First-principles data

DFT (r2SCAN) gives SiB3 [Imma, No. 74] a cell volume (Z = 16) of 651.5 Å³.
DFT (r2SCAN) predicts that MgCuInTe3 [Cm] has a cell volume (12 atoms) of 378.0 Å³.
rVV10 predicts that platinum telluride (PtTe5) [Cmmm, No. 65] has a cell volume (Z = 2) of 372.8 Å³.
r2SCAN+rVV10 predicts that La2Ni2Se5 [Cmc21] has a cell volume (Z = 4) of 801.4 Å³.
optB86b-vdW gives AgBi intermetallic [Pmma, No. 51] a cell volume (8 atoms) of 196.3 Å³.
DFT (PBEsol) predicts that CuAl2Se3I [Cm, No. 8] has a cell volume of 345.4 Å³, a number of formula units Z of 2 and a volume per atom of 24.67 Å³.
DFT (PBE) gives Ta3Mn5B2 [P4/mbm] a cell volume (Z = 2) of 236.8 Å³.
DFT (PBEsol) predicts that Mg2SeTe [R3m, No. 160] has a cell volume (hexagonal axes, 12 atoms) of 355.2 Å³ and a volume per atom of 29.60 Å³.
DFT (r2SCAN) gives NaLi5B2N4 [P2/m, No. 10] a cell volume (12 atoms) of 117.5 Å³.
DFT (r2SCAN) predicts that Pd9Cu2Bi intermetallic [P4/mmm, No. 123] has a cell volume of 182.0 Å³, a number of atoms in the cell of 12 and a volume per atom of 15.17 Å³.
MS0 predicts that Al4P2BiSb [P-4m2, No. 115] has a cell volume of 202.1 Å³ and a number of formula units Z of 1.
DFT (PBEsol) gives lithium tantalum selenide (Li3TaSe4) [I-42m, No. 121] a cell volume (16 atoms) of 393.4 Å³.
DFT (r2SCAN) predicts that Hf2Ti intermetallic [P-6m2, No. 187] has a cell volume (Z = 1) of 61.56 Å³.
CHGNet 0.3.0 (machine-learned potential) gives Ba3RuSb2O6 [P-3m1, No. 164] a cell volume of 221.8 Å³, a number of atoms in the cell of 12 and a volume per atom of 18.48 Å³.
DFT (r2SCAN) gives lanthanum nickel silicide (LaNi2Si2) [P4/nmm, No. 129] a cell volume of 160.8 Å³ and a number of atoms in the cell of 10.
MACE-MPA-0 (machine-learned potential) predicts that TaNbCo6 intermetallic [P4/mmm, No. 123] has a cell volume of 97.42 Å³ and a number of formula units Z of 1.